Computed values

At the r2SCAN level, AgLaMg6 (R-3m, no. 166) shows a plasma frequency ω_p of 3.92 eV, a root mean square (RMS) electron velocity on the Fermi surface of 5.45 ×10⁵ m/s, a figure of merit ρ_0λ of 18.5 ×10⁻¹⁶ Ω m², a minimum unscreened plasma frequency of 3.64 eV, a largest principal plasma frequency of 4.42 eV and a resistivity–mean free path product along the best axis of 15.1 ×10⁻¹⁶ Ω m².